Simulation summary

crystal  symmetry  method  result
CuIn5Al4F30  P-1  r²SCAN+rVV10  K0 41 GPa
CdFe2O4  Imma  PBEsol+DMFT  maximum long-time d-shell magnetic moment in the paramagnetic phase 4.742 Bohr magnetons; largest instantaneous d-shell magnetic moment 4.766 Bohr magnetons